Calculated properties

Calculations on Sr vacancy in SrY2O4 (Fd-3m) with r²SCAN with HSE06 band edges yield a unpaired electrons (charge +4) of 0.00, a unpaired electrons (charge +3) of 1, a unpaired electrons (charge +2) of 0.00, a unpaired electrons (charge +1) of 1, a unpaired electrons (charge 0) of 0.00 and a unpaired electrons (charge -1) of 1.